First-principles data

Calculations on Ru3Ni5 (space group Cmmm) with PET-OMat-S (machine-learned potential) yield a volume of the conventional unit cell (Z = 2) of 191.5 Å³.
With r2SCAN+rVV10, we obtain for trigonal Zr2CN4 (space group P-3m1) a cell volume of 87.36 Å³ and a number of atoms in the cell of 7.
Calculations on triclinic Cr2GeO5 (space group P-1) with r2SCAN+U+rVV10 yield a cell volume V (Z = 2) of 156.6 Å³.
Calculations on orthorhombic SrCsBr3 (space group Pnma) with r²SCAN yield a unit cell volume (20 atoms) of 822.4 Å³.
With r²SCAN, we obtain for orthorhombic NiMnAs (space group Pnma) a cell volume of 166.3 Å³, a number of atoms in the cell of 12 and a volume per atom of 13.86 Å³.
With r²SCAN, we obtain for Ho2Ta2C3 (space group C2/m) a unit cell volume of 214.1 Å³ and a number of formula units Z of 2.
Calculations on MnZn6CoN2 (space group I4/mmm) with TM (remark: doubtful) yield a cell volume of 252.4 Å³ and a number of atoms in the cell of 20.
With PET-OMat-S (machine-learned potential), we obtain for Sr3MgO (space group Pm-3m) a conventional cell volume of 151.0 Å³ and a number of formula units Z of 1.
With r²SCAN, we obtain for monoclinic InSc2Si (space group P21/m) a cell volume of 169.5 Å³ and a number of atoms in the cell of 8.
Calculations on orthorhombic ZrY (space group Pbcm) with GGA-PBEsol yield a cell volume (Z = 4) of 214.1 Å³.
Calculations on tetragonal BiGaO2Te (space group I4mm) with GGA-PBE yield a cell volume V (Z = 2) of 181.3 Å³ and a volume per atom of 18.13 Å³.
Calculations on rhombohedral PdBa4O6 (space group R-3c) with GGA-PBE yield a volume of the unit cell (hexagonal axes) of 1173 Å³ and a number of atoms in the cell of 66.
Calculations on DyAl3C3 (space group Pbca) with r2SCAN+rVV10 yield a unit cell volume (56 atoms) of 696.1 Å³.
With EAM (force field), we obtain for rhombohedral W5Al2 (space group R-3m) a volume of the conventional unit cell (hexagonal axes) of 346.2 Å³ and a number of formula units Z of 3.
With r²SCAN, we obtain for monoclinic AlSr2S3 (space group Cm) a unit-cell volume (120 atoms) of 3248 Å³.
With GGA-PBEsol, we obtain for trigonal SnTiSe (space group P3m1) a volume of the conventional unit cell of 60.98 Å³, a number of atoms in the cell of 3 and a volume per atom of 20.33 Å³.
With r²SCAN, we obtain for Ba7Ag2Au2 (space group Imm2) a volume of the conventional unit cell of 928.0 Å³, a number of atoms in the cell of 22 and a volume per atom of 42.18 Å³.
Calculations on orthorhombic ordered GeS0.5Se0.5 (space group Pmc21) with rev-vdW-DF2 yield a cell volume V (8 atoms) of 178.6 Å³ and a volume per atom of 22.32 Å³.
Calculations on hexagonal MoP (space group P-6m2) with GGA-PBEsol yield a unit cell volume of 28.32 Å³ and a number of atoms in the cell of 2.
With PBE+U, we obtain for NaMnTaO4 (space group P4122) a volume of the conventional unit cell (28 atoms) of 366.0 Å³.
Calculations on hexagonal HgP2 (space group P63/mmc) with vdW-DF-cx yield a cell volume (Z = 2) of 130.9 Å³.
Calculations on Mo2Sb3 (space group C2/m) with r²SCAN yield a cell volume V (20 atoms) of 425.0 Å³.
With r²SCAN, we obtain for CsBiF6 (space group F-43m) a unit cell volume of 807.0 Å³ and a number of atoms in the cell of 32.
Calculations on gamma-CuI (space group F-43m) with r2SCAN+rVV10 yield a cell volume V (8 atoms) of 213.9 Å³.
Calculations on hexagonal Cd2Gd (space group P6/mmm) with SevenNet-0 (machine-learned potential) yield a cell volume V (Z = 1) of 75.74 Å³ and a volume per atom of 25.25 Å³.
Calculations on tetragonal NbSiAs (space group P4/nmm) with AM05 yield a cell volume of 95.59 Å³ and a number of formula units Z of 2.
Calculations on Sn2P2S6 (space group P21/c) with r2SCAN+rVV10 yield a unit-cell volume (Z = 2) of 499.6 Å³.
Calculations on orthorhombic Zn4Ce3Si4 (space group Immm) with r²SCAN yield a unit cell volume of 435.2 Å³ and a number of atoms in the cell of 22.
With r²SCAN, we obtain for Li3URh4 (space group P4/mmm) a volume of the unit cell (Z = 1) of 112.5 Å³.
Calculations on rhombohedral Sc3Y2N5 (space group R-3m) with PET-OMAD-S (machine-learned potential) yield a volume of the unit cell (hexagonal axes) of 371.3 Å³ and a number of formula units Z of 3.
Calculations on wurtzite LiF with HSE yield a unit cell volume (Z = 2) of 39.96 Å³.
Calculations on tetragonal SnGa2S (space group I-42d) with GGA-PBEsol yield a cell volume V (16 atoms) of 395.0 Å³.